DFT results

At the r2SCAN meta-GGA level, CaLuY3Si3O13 in P6_3 shows a unit cell volume of 510.3 Å³, a number of atoms in the cell of 42 and a volume per atom of 12.15 Å³.
According to r2SCAN meta-GGA, Li4Cl3F in Pm-3m has a unit cell volume of 119.1 Å³ and a number of atoms in the cell of 8.
According to DFT (PBEsol), SrAgSi in I-4m2 has a unit cell volume (12 atoms) of 291.1 Å³.
According to vdW-DF3-opt2, spinel mercury chromium sulfide has a unit cell volume of 1077 Å³ and a number of atoms in the cell of 56.
According to PET-OMat-S (machine-learned potential), FePdB2 in I-4m2 has a unit cell volume of 148.5 Å³ and a number of atoms in the cell of 16.
At the DFT (PBEsol) level, SrMg2Cd9 in I4_1/amd shows a unit cell volume (48 atoms) of 1071 Å³.
According to r2SCAN meta-GGA, VCo8Al7 in Pm-3m has a unit cell volume of 184.2 Å³ and a number of formula units Z of 1.
According to DFT (PBEsol), HfSi2O6 in C222 has a unit cell volume (18 atoms) of 305.1 Å³.
At the GFN1-xTB (tight binding) level, ordered WS0.5Se1.5 in C2/m shows a unit cell volume (24 atoms) of 440.4 Å³.
According to DFT (PBE), Au8SbAs3 in Amm2 has a unit cell volume of 483.2 Å³ and a number of formula units Z of 2.
According to DFT (PBEsol), MnFeAuAl3 in I4/mmm has a unit cell volume of 316.0 Å³, a number of atoms in the cell of 24 and a volume per atom of 13.17 Å³.
According to WC, Zr2InAl in I-4m2 has a unit cell volume of 163.8 Å³ and a number of formula units Z of 2.
According to r2SCAN meta-GGA, La2Lu3YMoSb2 in Amm2 has a unit cell volume of 514.6 Å³ and a number of formula units Z of 2.
At the SevenNet-0 (machine-learned potential) level, KLu2F7 in Cmmm shows a unit cell volume (Z = 2) of 325.0 Å³.
According to r2SCAN meta-GGA, TaMn8Ru3 in P3m1 has a unit cell volume of 157.9 Å³, a number of formula units Z of 1 and a volume per atom of 13.16 Å³.
At the r2SCAN+D3(BJ)-ATM+SOC level, AlScIn2N4 in Cmmm shows a unit cell volume (16 atoms) of 179.7 Å³.
At the r2SCAN meta-GGA level, silver thioarsenate in Pmn2_1 shows a unit cell volume of 361.3 Å³ and a number of formula units Z of 2.
According to PW91, gallium antimonide has a unit cell volume of 240.0 Å³ and a number of atoms in the cell of 8.
According to r2SCAN meta-GGA, W2CuNi in Pmm2 has a unit cell volume (4 atoms) of 53.61 Å³.
According to EAM (force field), Pt7Ag5 in P2/m has a unit cell volume (Z = 1) of 183.9 Å³ and a volume per atom of 15.33 Å³.
According to non-SCC DFTB (tight binding), low cristobalite (silicon dioxide) has a unit cell volume of 162.2 Å³ and a number of formula units Z of 4.
At the DFT (PBE) level, Li2Gd in Fd-3m shows a unit cell volume of 581.8 Å³ and a number of formula units Z of 8.
At the r2SCAN+rVV10 level, chalcopyrite zinc silicon arsenide shows a unit cell volume of 339.8 Å³, a number of formula units Z of 4 and a volume per atom of 21.24 Å³.
According to r2SCAN meta-GGA, SrCa2IrO5 in Immm has a unit cell volume of 242.3 Å³, a number of formula units Z of 2 and a volume per atom of 13.46 Å³.
At the r2SCAN meta-GGA level, Mg3Rh6Ga2Bi in I4/mmm shows a unit cell volume of 766.1 Å³ and a number of atoms in the cell of 48.
At the r2SCAN meta-GGA level, La5Ir2Au2 in Cmce shows a unit cell volume of 983.2 Å³ and a number of atoms in the cell of 36.
According to r2SCAN+rVV10, GaAlAs2 in P41212 has a unit cell volume (16 atoms) of 380.6 Å³.
At the r2SCAN+U level, Ba3MnRu2O9 in R-3m shows a unit cell volume (hexagonal axes, Z = 3) of 617.4 Å³ and a volume per atom of 13.72 Å³.
According to r2SCAN meta-GGA, MgTiIn2 in P4/mmm has a unit cell volume (Z = 1) of 81.16 Å³.
At the r2SCAN meta-GGA level, Hf2SnB2 in P63/mmc shows a unit cell volume (10 atoms) of 145.7 Å³.
According to r2SCAN+rVV10, BiSbTe3 in P3m1 has a unit cell volume of 172.5 Å³ and a number of atoms in the cell of 5.
According to r2SCANh, ordered AgIn0.125Al0.875O2 in P1 has a unit cell volume of 417.9 Å³ and a number of atoms in the cell of 32.